First-principles data

formula	space group	method	remark	conduction-band effective mass [m₀]
ordered AlP0.5As0.25Sb0.25	I-4, no. 82	SOGGA	doubtful	0.25
C7H7Cl2CuNO	P-1, no. 2	r²SCAN+rVV10	-	30.00
ordered Ga0.2Al0.8N	I-4, no. 82	PBEsol	doubtful	0.37
CsYIn2Br6	R3, no. 146	HSE06	-	1.13
BaGa2SiO6	C2/c, no. 15	r²SCAN	-	0.45
CsMgScF6	Imma, no. 74	r²SCAN	-	7.80
Mg3CdHg2Te6	C2/m, no. 12	PBEsol	-	0.13
La2Cu2O5	Pbam, no. 55	r²SCAN	-	1.70